First-principles data

Q: What does DFT (r2SCAN) give for PtAu7(110) [Fm-3m]?
A: The WF is 5.14 eV.

Q: What does CHGNet 0.3.0 (machine-learned potential) give for NiGeO3 [Cmcm]?
A: The min. optical phonon freq. at Γ (imag. as negative) is 59.55 1/cm.